Calculated properties

## Co4RuSi5 in P4/m
PBEsol results
calculated electronic band gap: 0.0 eV

## C₁₅H₈Cl₅NO in P1̄, No. 2
HSE06 results
calculated electronic band gap: 3.8 eV

## PrOBr in P4/nmm, No. 129
r2SCAN+rVV10 results
remark: 4f levels left out
calculated electronic band gap: 4.8 eV